Computed values

With r²SCAN, we obtain for WRu₄Al₃ (#139) an energy above hull of 0.0 meV/atom, a cohesive energy of 6.16 eV/atom, a states at Fermi level of 0.26 per eV per atom, an unenhanced Sommerfeld coefficient of 4.96 mJ/(mol K²), a density of 10.16 g/cm³ and a formation energy with spin-orbit coupling of -0.664 eV/atom.

Calculations on NiIr₃ (#166) with r²SCAN yield an energy above hull of 32 meV/atom, a cohesive energy of 6.48 eV/atom, a states at Fermi level of 0.99 per eV per atom, an unenhanced Sommerfeld coefficient of 9.32 mJ/(mol K²), a density of 19.61 g/cm³ and a formation energy with spin-orbit coupling of 0.015 eV/atom.

Calculations on Ta₅Te₂ (#139) with r²SCAN+rVV10 yield an energy above hull of 0.0 meV/atom, a cohesive energy of 6.90 eV/atom, a states at Fermi level of 0.55 per eV per atom, an unenhanced Sommerfeld coefficient of 9.10 mJ/(mol K²), a density of 13.01 g/cm³ and a formation energy with spin-orbit coupling of -0.226 eV/atom.

Calculations on Y₃Pd₃In₂Sn (#38) with r²SCAN yield an energy above hull of 0.0 meV/atom, a cohesive energy of 4.57 eV/atom, a states at Fermi level of 0.52 per eV per atom, an unenhanced Sommerfeld coefficient of 10.89 mJ/(mol K²), a density of 7.95 g/cm³ and a formation energy with spin-orbit coupling of -0.933 eV/atom.

With r²SCAN, we obtain for Ba₂Pt₃ (#64) an energy above hull of 0.0 meV/atom, a cohesive energy of 5.13 eV/atom, a states at Fermi level of 0.26 per eV per atom, an unenhanced Sommerfeld coefficient of 3.10 mJ/(mol K²), a density of 11.31 g/cm³ and a formation energy with spin-orbit coupling of -0.858 eV/atom.

With r²SCAN, we obtain for La3InSn3 (C2/m) an energy above hull of 51 meV/atom, a cohesive energy of 4.24 eV/atom, a states at Fermi level of 0.72 per eV per atom, an unenhanced Sommerfeld coefficient of 11.83 mJ/(mol K²), a density of 6.84 g/cm³ and a formation energy with spin-orbit coupling of -0.819 eV/atom.

Calculations on ScNbAs₂ (#160) with r²SCAN yield an energy above hull of 76 meV/atom, a cohesive energy of 5.17 eV/atom, a states at Fermi level of 0.04 per eV per atom, an unenhanced Sommerfeld coefficient of 0.36 mJ/(mol K²) and a density of 6.28 g/cm³.

With r²SCAN, we obtain for Nb2Ru3Ir3 (Pmmm) an energy above hull of 4 meV/atom, a cohesive energy of 7.10 eV/atom, a states at Fermi level of 0.80 per eV per atom, an unenhanced Sommerfeld coefficient of 15.20 mJ/(mol K²), a density of 15.1 g/cm³ and a formation energy with spin-orbit coupling of -0.455 eV/atom.

Calculations on Ti₅Ga₁₁ (#99) with r²SCAN yield an energy above hull of 38 meV/atom, a cohesive energy of 3.84 eV/atom, a states at Fermi level of 0.31 per eV per atom, an unenhanced Sommerfeld coefficient of 11.8 mJ/(mol K²) and a density of 6.79 g/cm³.

Calculations on LaMnPdGe₂ (#119) with r²SCAN yield an energy above hull of 0.0 meV/atom, a cohesive energy of 4.60 eV/atom, a states at Fermi level of 0.31 per eV per atom, an unenhanced Sommerfeld coefficient of 3.65 mJ/(mol K²) and a density of 7.56 g/cm³.

Calculations on Pd₅Al₂ (#72) with r²SCAN yield an energy above hull of 36 meV/atom, a cohesive energy of 4.65 eV/atom, a states at Fermi level of 0.32 per eV per atom, an unenhanced Sommerfeld coefficient of 5.18 mJ/(mol K²) and a density of 9.44 g/cm³.

With r²SCAN+rVV10, we obtain for Y₃CTe₂ (#71) an energy above hull of 70 meV/atom, a cohesive energy of 5.50 eV/atom, a states at Fermi level of 0.36 per eV per atom, an unenhanced Sommerfeld coefficient of 5.16 mJ/(mol K²), a density of 6.00 g/cm³ and a formation energy with spin-orbit coupling of -1.201 eV/atom.

Calculations on Ti₃NbGa (#11) with r²SCAN yield an energy above hull of 72 meV/atom, a cohesive energy of 4.88 eV/atom, a states at Fermi level of 0.89 per eV per atom, an unenhanced Sommerfeld coefficient of 10.50 mJ/(mol K²) and a density of 6.02 g/cm³.

Calculations on MnCoPd₆ (#123) with r²SCAN yield an energy above hull of 22 meV/atom, a cohesive energy of 4.25 eV/atom, a states at Fermi level of 0.82 per eV per atom, an unenhanced Sommerfeld coefficient of 15.44 mJ/(mol K²) and a density of 10.76 g/cm³.

With r²SCAN, we obtain for Co4GaAl3 (Pmmm) an energy above hull of 0.0 meV/atom, a cohesive energy of 4.52 eV/atom, a states at Fermi level of 0.19 per eV per atom, an unenhanced Sommerfeld coefficient of 3.60 mJ/(mol K²) and a density of 7.01 g/cm³.

Calculations on Ru₂RhPt (#51) with r²SCAN yield an energy above hull of 16 meV/atom, a cohesive energy of 5.94 eV/atom, a states at Fermi level of 1.06 per eV per atom, an unenhanced Sommerfeld coefficient of 10.00 mJ/(mol K²), a density of 14.85 g/cm³ and a formation energy with spin-orbit coupling of -0.015 eV/atom.